manganese(II) tantalate (space group P42/mnm) (T = 300 K) was studied in r2SCAN+U, where its cubic forces at classical thermal displacements percent of harmonic equals 14, its four phonon percent of heat carrying phonons scattering equals 13 and its tunnelling percent of conductivity equals 10.
Within DFT (r2SCAN), WNi15Al4 (space group P4/mmm) is found to have a resistivity times mean free path along worst axis of 70.8 ×10⁻¹⁶ Ω m² and a spin polarisation of current of 12 %.
Within DFT (r2SCAN), LaCu3Al5 (space group Cmcm) is found to have a states at the Fermi level of 0.21 per eV per atom.
Cs4Zn2PbSn (space group Amm2) was studied in DFT (r2SCAN), where its energy above hull equals 0.0 meV/atom, its cohesive energy equals 1.71 eV/atom, its density equals 4.59 g/cm³ and its formation energy with spin-orbit coupling equals -0.248 eV/atom.